Computed values

## monoclinic C<sub>4</sub>H<sub>11</sub>GaN<sub>2</sub>S<sub>2</sub> (space group #14)
r²SCAN+rVV10 results
energy above hull (E<sub>hull</sub>): 96 meV/atom
crystal binding energy relative to isolated atoms: 4.04 eV/atom
ρ<sub>calc</sub>: 1.89 g cm⁻³

## monoclinic NaInP<sub>2</sub>O<sub>7</sub> (space group #5)
r²SCAN results
energy above hull (E<sub>hull</sub>): 9 meV/atom
crystal binding energy relative to isolated atoms: 5.09 eV/atom
ρ<sub>calc</sub>: 3.92 g cm⁻³

## triclinic C<sub>4</sub>H<sub>11</sub>B<sub>10</sub>ClNO<sub>3</sub>Re (space group #1)
r²SCAN+rVV10 results
energy above hull (E<sub>hull</sub>): 498 meV/atom
crystal binding energy relative to isolated atoms: 4.84 eV/atom
ρ<sub>calc</sub>: 2.27 g cm⁻³
DFT+SOC formation energy: -0.245 eV/atom

## rhombohedral Rb<sub>2</sub>NpNb<sub>3</sub>O<sub>12</sub> (space group #166)
r²SCAN results
energy above hull (E<sub>hull</sub>): 49 meV/atom
crystal binding energy relative to isolated atoms: 6.02 eV/atom
ρ<sub>calc</sub>: 4.92 g cm⁻³
DFT+SOC formation energy: -2.757 eV/atom